First-principles data

At the r²SCAN level, PtCu4Au5 (P4/mmm, tetragonal) shows a NN Cu–Au separation of 2.66 Å and a NN Pt–Au separation of 2.85 Å.
According to r2SCAN+U, delafossite CuScO2 (R-3m) has a mass per unit volume of 4.58 g/cc and a formation energy ΔE_cp relative to the most competing phases of 3 meV per atom.
At the r²SCAN level, CaFe5As3 (P21/m) shows a stiffness coefficient c44 of 64.6 GPa, a stiffness coefficient c55 of 62.5 GPa, a stiffness coefficient c66 of 73.1 GPa, a stiffness coefficient c15 of 2.2 GPa, a stiffness coefficient c25 of -0.4 GPa and a stiffness coefficient c35 of 0.4 GPa.
At the HSE level, MgTe2O5 (110) (Pbcn, orthorhombic) (O-terminated, with Mg beneath, from the bulk band edges) shows a surface electron affinity χ of 3.17 eV.
According to r2SCAN+rVV10, LaYO2Br2 (P4mm) has an E_above_hull of 28 meV per atom, a cohesive energy of 6.15 eV per atom and a mass per unit volume of 5.60 g/cc.
According to r²SCAN, Pd4SnTe (Cmcm) has a lightness in the CIE L*a*b* color space of 78, a colour parameter a* of 4, a CIELAB b* of 5 and a C*_ab of 6.
According to optB88-vdW, Tl2BaPtO4 (I-4m2, tetragonal) has a V/N of 17.9 Å3/atom.
At the r²SCAN level, Y2NiPt (Pmc21, orthorhombic) shows a main component V_zz of the EFG tensor at Ni of -2.83 ×10²¹ V/m², an asymmetry parameter of the electric field gradient at Ni of 0.94, an absolute value of the nuclear quadrupole coupling constant of nickel of 11.1 MHz and a highest Ni NQR frequency of 6.30 MHz.
According to r²SCAN, Nb3SiS6 (P6322, hexagonal) has a real relative permittivity (n² − k²) at 633 nm of 19 and an Im(ε) at 633 nm of 12.
At the r2SCAN+rVV10 level, CsYTiS4 (P21/m) shows an electron density-of-states effective mass of 3.9 mₑ, a conduction band effective density of states N_c at 300 K of 1.9e+20 cm⁻³, an energy separation between the two lowest conduction bands of 0.06 eV, a m_h of 1.4 mₑ, a hole density-of-states effective mass of 3.0 mₑ and an effective density of states at the valence band edge at 300 K of 1.3e+20 cm⁻³.
According to r²SCAN, Ca2Ir2In3Ga (Cm) has a ρλ figure of merit along the worst transport axis of 33.4 ×10⁻¹⁶ Ω m².
At the HSE06+SOC level, p-type conduction in Sr6SeS5 (C2/m, monoclinic) shows a thermopower S with 1e+18 carriers/cm³ at 300 K of 526 μV K⁻¹, a thermopower S with 1e+19 carriers/cm³ at 300 K of 329 μV K⁻¹, a thermopower S with 1e+20 carriers/cm³ at 300 K of 151 μV K⁻¹ and a thermopower S with 1e+21 carriers/cm³ at 300 K of 58 μV K⁻¹.
According to r²SCAN, La2CoPd (Amm2) has a main component V_zz of the EFG tensor at Pd of -8.30 ×10²¹ V/m², an asymmetry parameter of the electric field gradient at Pd of 0.23, an absolute value of the nuclear quadrupole coupling constant of palladium of 132 MHz, a highest Pd NQR frequency of 39.3 MHz, a main component V_zz of the EFG tensor at Co of 4.42 ×10²¹ V/m² and an asymmetry parameter of the electric field gradient at Co of 0.20.
At the r²SCAN level, Ti2NiRu (P4/mmm) shows an imaginary dielectric function ε_2 (interband only) at 0.5 eV of 65, an imaginary dielectric function ε_2 (interband only) at 0.75 eV of 50, an imaginary dielectric function ε_2 (interband only) at 1 eV of 29, an imaginary dielectric function ε_2 (interband only) at 1.25 eV of 23, an imaginary dielectric function ε_2 (interband only) at 1.5 eV of 22 and an imaginary dielectric function ε_2 (interband only) at 2 eV of 23.
At the r²SCAN level, CrPd8Pt2 (C2/m) shows a main component V_zz of the EFG tensor at Cr of 0.96 ×10²¹ V/m², an absolute value of the nuclear quadrupole coupling constant of chromium of 3.48 MHz and a highest Cr NQR frequency of 1.74 MHz.
At the r2SCAN+rVV10 level, silver metagermanate (011)/zinc fluoride (100) shows a work of separation of 0.88 J m-2, a shortest distance across the interface of 2.05 Å and an interfacial dipole shift of -1.58 eV.
According to r²SCAN, Ba4Pt5P5 (Cmcm, orthorhombic) has a V/N of 22.1 Å3/atom.
At the PET-OMat-S (machine-learned potential) level, Zn2Cd4Se3Te3 (Cm) shows a V/N of 30.8 Å3/atom.
According to r²SCAN, KNaAg2(NO3)2F2 (101) (Imm2, orthorhombic) (remark: perhaps lowered by a distortion) has a surface energy σ of 0.23 J m-2.
At the r²SCAN level, Sc2IrAu (P4/mmm, tetragonal) shows a density of states at the Fermi level of 0.47 per eV per atom.
According to r2SCAN+D3(BJ), bismuth selenobromide (P21/m, monoclinic) has a V/N of 32.4 Å3/atom.
According to r²SCAN, Ba3Sr3Ca8 (C2/m, monoclinic) has a number of electrons outside the atoms per formula unit of 0.49.
At the r²SCAN level, O3-NaScO2 shows an avg. Bader charge (Na) of 0.86 e, an avg. Bader charge (Sc) of 2.05 e and an avg. Bader charge (O) of -1.45 e.
At the r2SCAN+rVV10 level, CaBi2O4 (C2/m, monoclinic) (at T = 600 K) shows a median heat-carrier speed in the least thermally conductive direction of 1.5 km/s and a median phonon scattering time for heat-carrying modes in the direction of poorest heat conduction of 8.2 ps.